DFT results

crystal & space group & system & functional & remark & result \\
\hline
tetragonal FeInTeO$_6$ & P4$_2$nm & at a temperature of 600 K & r²SCAN+U & - & frequency below which heat is carried in 100 nm grains (50%) 92 cm-1; frequency below which heat is carried in 100 nm grains (90%) 219 cm-1 \\
monoclinic Mn$_2$VO$_3$(PO$_4$) & Cm & - & r²SCAN+U & - & calculated least direct gap 1.61 eV \\
amorphous Al57Zn37Si6 oxide & - & - & r²SCAN+rVV10 & a learned potential made the glass & harmonic heat capacity (500 K) 0.794 J/(g K); harmonic heat capacity (600 K) 0.831 J/(g K) \\
tetragonal Ba$_2$Mn$_3$Sb$_2$O$_2$ & I4/mmm & - & r2SCAN & - & mean Bader charge (Ba) 1.43 e; mean Bader charge (Mn) 0.87 e; mean Bader charge (Sb) -1.31 e; mean Bader charge (O) -1.43 e \\
TaRh6Ir & P4/mmm & - & r2SCAN & - & shear modulus 158 GPa; Young's modulus 402 GPa; Poisson ratio 0.27; density 14.5 g/cm³; hydrostatic bulk modulus 293 GPa; universal anisotropy index 0.27 \\
Ti4CuC2S & P-6m2 & - & r2SCAN & - & permittivity at 633 nm (ε1) 1.9; permittivity at 633 nm (ε2) 15 \\
Ru3Co3Ni & I4mm & - & r2SCAN & doubtful & volume 12.3 Å³ per atom \\
CdGaON & Pca21 & C on N's site & HSE06 & - & transition level above valence band (+1/0) 0.44 eV; transition level below conduction band (+1/0) 1.21 eV; transition level above valence band (0/-1) 1.20 eV; transition level below conduction band (0/-1) 0.45 eV \\
tetragonal UCuPN & P4/nmm & - & r2SCAN & - & volume 14.4 Å³ per atom \\
rhombohedral PbInSeI & R3m & - & r²SCAN+rVV10 & - & hole mass (in the ab plane) 0.21 m_e; hole mass (along c) 0.22 m_e \\
orthorhombic MgCoSi$_2$ & Cmcm & - & r2SCAN & - & states at the Fermi level per eV per atom of its element (Co 3d) 0.54; states at the Fermi level per eV per atom of its element (Si 3p) 0.26 \\
tetragonal PdAg$_5$Au$_4$ & P4/mmm & - & r2SCAN & - & states at Fermi level with spin-orbit coupling 0.28 per eV per atom \\
LaNi2Rh & R-3m & - & r2SCAN & - & nearest neighbours (Ni–Ni) 2.53 Å; nearest neighbours (Ni–Rh) 2.53 Å; nearest neighbours (La–Rh) 2.92 Å; nearest neighbours (La–Ni) 2.94 Å \\
tetragonal La$_2$MgIr$_3$As$_4$ & P$\bar{4}$m2 & - & r2SCAN & - & states at Fermi level with spin-orbit coupling 0.35 per eV per atom \\
cubic CsMnCl$_3$ & - & - & DD-RSH-CAM & - & magnetic moment 0.00 μB per atom \\
Nb$_2$CS MAX phase & - & - & linear response in PBEsol & - & electron-phonon coupling λ 0.64 \\